Zn4Si2O7(OH)2 (space group Cm)
functional: DFT (r2SCAN)
average Zn Bader charge: 1.37 e
average H Bader charge: 0.59 e
average Si Bader charge: 3.32 e
average O Bader charge: -1.48 e

LaAgAs (space group P63/mmc)
functional: DFT (r2SCAN)
average La Bader charge: 1.52 e
average Ag Bader charge: -0.43 e
average As Bader charge: -1.09 e

SrCoO3 (strontium cobalt oxide) (space group Pna21)
functional: r2SCAN+U
average Sr Bader charge: 1.67 e
average Co Bader charge: 1.60 e
average O Bader charge: -1.09 e

Ge1 Na4 S4 (space group P-421c)
functional: DFT (r2SCAN)
average Na Bader charge: 0.85 e
average Ge Bader charge: 1.43 e
average S Bader charge: -1.21 e

Hf3Co2IrGa3 (space group P-62m)
functional: DFT (r2SCAN)
average Hf Bader charge: 1.57 e
average Co Bader charge: -1.28 e
average Ir Bader charge: -1.55 e
average Ga Bader charge: -0.20 e

Ba6BiSe4 (barium bismuth selenide) (space group Cmcm)
functional: r2SCAN+rVV10
average Ba Bader charge: 1.31 e
average Bi Bader charge: -1.87 e
average Se Bader charge: -1.46 e

intermetallic Y3Ag3Bi4 (space group I-43d)
functional: r2SCAN+rVV10
average Y Bader charge: 1.71 e
average Ag Bader charge: -0.75 e
average Bi Bader charge: -0.71 e

intermetallic NiHg4 (space group Im-3m)
functional: DFT (r2SCAN)
average Ni Bader charge: 0.11 e
average Hg Bader charge: -0.03 e